DFT results

crystal  symmetry  method  remark  relative energy vs. the Amm2 polymorph [meV atom⁻¹]
Ca2BiTaO6  C2/m  MS2  doubtful: it includes the strain energy of another functional's geometry  -118.0